Compound & Method & Remark & Spacing [Å] \\
\hline
Pd(001) on Sr-ended SrSnO3(010) (orthorhombic perovskite structure) & r²SCAN+rVV10 & - & 2.34 \\
Os(0001) on SnO2(100) (rutile structure) & r²SCAN+rVV10 & the interface didn't stay intact & 1.21 \\
BaO-ended BaSnO$_{3}$(001)/Ni(111) interface & r²SCAN+rVV10 & - & 2.50 \\